Simulation summary

DFT (r2SCAN) gives MgZn4Ga4 [I4/mmm, No. 139] a L* (CIELAB colour) of 93, a CIELAB red-green coordinate a* of -1, a CIELAB b* (+ yellow, − blue) of -2 and a C* value in CIELAB color space of 2.

r2SCAN+rVV10 predicts that Cd4TeSe2S [I-42m] has a modulus of rigidity of 15 GPa and a modulus of elasticity in tension of 40 GPa.

DFT (r2SCAN) predicts that Ca2Co4B4ON [Cmmm] (+2.4% uniaxial strain along [100], other dimensions held) (remark: without LO-TO splitting) has a highest optical phonon frequency at Γ of 1140 cm-1.

DFT (r2SCAN) gives LaRh2Ge2 [I4/mmm, No. 139] a bulk modulus B0 of 125 GPa.

hybrid DFT (HSE06) gives Y on Ti's site next to Y on Ti's site in anatase TiO2 [I41/amd] (remark: the host may rearrange around Y_Ti–Y_Ti(+1)) a (1+/0) charge transition level above the VBM of 0.89 eV and a (1+/0) charge transition level below the CBM of 2.75 eV.

HSEsol gives the (001) facet of RbO4I [I4_1/a, No. 88] (9.7 Å thick film) (remark: doubtful: it includes the strain energy of another functional's geometry) a γ_surf of 0.15 J/m^2.

r2SCAN+rVV10 gives C6H11Cl5OZr [P-1, No. 2] an average Bader charge of Zr of 2.47 e, an average Bader charge of H of 0.03 e, an average Bader charge of C of 0.19 e, an average Bader charge of O of -1.26 e and an average Bader charge of Cl of -0.53 e.

DFT (r2SCAN) gives a random solid solution of Lu0.5Bi0.5VO4 [I4_1/a, No. 88] a mixing enthalpy of 6.4 meV atom⁻¹, a symmetric Margules parameter W of 0.154 eV per shared site, a ρ of 7.08 g/cm³ and a relative volume of mixing ΔV_mix/V_Vegard of 0.0 %.

DFT (r2SCAN) predicts that Sr4Nb2O9 [P6_3/m, No. 176] has a second-order elastic constant C11 of 180 GPa, a second-order elastic constant C12 of 88.1 GPa, a second-order elastic constant C13 of 57.7 GPa, a second-order elastic constant C33 of 114 GPa and a second-order elastic constant C44 of 41.3 GPa.

r2SCAN+rVV10 with HSE06 band edges gives Sn incorporated on the In sublattice in Ba3InSe4Br [I4/mcm, No. 140] a (1+/0) charge transition level above the VBM of 2.18 eV, a (1+/0) charge transition level below the CBM of 0.97 eV, a (0/1−) charge transition level above the VBM of 2.25 eV and a (0/1−) charge transition level below the CBM of 0.90 eV.

DFT (r2SCAN) gives AgBC4PN3 [R3m] a GH of 3.51 GPa, an E_VRH of 10.19 GPa, a Voigt-Reuss-Hill Poisson ratio ν_VRH of 0.453, an aggregate compressional wave velocity VP of 4.540 km s⁻¹, an aggregate shear-wave velocity VS of 1.337 km s⁻¹ and a θD^el of 166.4 K.

DFT-PBEsol gives ScHfInN [P-3m1] a modulus of rigidity of 79 GPa and a modulus of elasticity in tension of 196 GPa.

DFT (r2SCAN) gives Ba3In(BO3)3 [R-3, No. 148] (for T = 300 K) a lattice thermal conductivity (κl) along [100] of 2.3 W/m·K, a b-direction phonon thermal conductivity kph of 2.3 W/m·K and a c-axis phonon thermal conductivity kph of 3.0 W/m·K.

DFT (r2SCAN) predicts that Mg2PtCu [P4/mmm, No. 123] has an unscreened Drude plasma energy of 7.13 eV, a minimum unscreened plasma energy over polarizations of 5.56 eV, a lowest plasmon energy ħω_pl of 11.56 eV, a −ε′/ε″ (633 nm) of 0.98, a total solar absorptance of an opaque surface of 24 % and a T_lum (film thickness 10 nm) of 29 %.

DFT (r2SCAN) predicts that NbRu4Ga3 [Pmmm] has an avg. Bader vol. (Nb) of 11.8 Å³, an avg. Bader vol. (Ru) of 16.7 Å³ and an avg. Bader vol. (Ga) of 11.4 Å³.

r2SCAN+rVV10 predicts that ZrS3 [P2_1/m, No. 11] (for T = 600 K) has a lattice thermal conductivity (κl) along [100] of 5.2 W/m·K, a b-direction phonon thermal conductivity kph of 10 W/m·K and a c-axis phonon thermal conductivity kph of 0.95 W/m·K.

r2SCAN shifted to the HSE06 gap gives BaPbSi2O6 [Cmcm, No. 63] an optical absorption edge at 1 μm⁻¹ (direct transitions only) of 5.84 eV, a calculated absorption onset relative to the band gap of 0.70 eV, an optical absorption edge at 10 μm⁻¹ (direct transitions only) of 5.92 eV, a coefficient of direct absorption for 589 nm light of 0.00 per μm and an ideal PCE at 0.5 μm absorber thickness (direct transitions only) of 0.0 %.

DFT (r2SCAN) gives Zn2GeSiN4 [P21] (at 600 K) a cubic-to-harmonic force ratio in percent at classical thermal displacements of 19, a four-phonon percentage of the total scattering rate of heat-carrying phonons of 7 and a coherence contribution to lattice thermal conductivity in percent of 2.

DFT (r2SCAN) gives a two-dimensional crystal of MgCl2 (in-plane strain: +1%, biaxial) an effective mass of electrons of 0.40 mₑ.

DFT-PBEsol predicts that InAlN2 [R3m, No. 160] has a wavenumber of the lowest-lying optical phonon at the Brillouin zone centre (negative if imaginary) of 139.0 cm-1, an isotropic average of the lattice thermal conductivity tensor at 300 K of 80.94 W/m·K, a κL (⊥ c, 300 K) of 90.14 W/m·K, a κph ∥ c at 300 K of 62.55 W/m·K and a lattice thermal conductivity (κxx + κyy + κzz)/3 at 300 K with one isotope per element of 81.83 W/m·K.

hybrid DFT (HSE06) gives Co(BC4N4)2·2H2O [C2, No. 5] a calculated minimum direct band gap of 4.55 eV.

DFT (r2SCAN) gives Pb8Y6OF32 [R-3, No. 148] an E_f of -3.49 eV atom⁻¹.

BEEF-vdW predicts that HSbS2 [C2/m] has a wavenumber of the lowest-lying optical phonon at the Brillouin zone centre (negative if imaginary) of -47.69 cm-1.

hybrid DFT (HSE06) predicts that Cu3MoAsSe3 [Cm, No. 8] has a calculated minimum direct band gap of 1.40 eV and a calculated Eg (with SOC) of 1.15 eV.